Task: estimate the DFT (PBE) result for LaGa2 (No. 191).
Answer: unit-cell volume (Z = 1) 72.91 Å³ and volume per atom 24.30 Å³

Q: What does r²SCAN+rVV10 give for ScGeTe3 (No. 11)?
A: The unit-cell volume is 292.1 Å³ and the number of atoms in the cell is 10.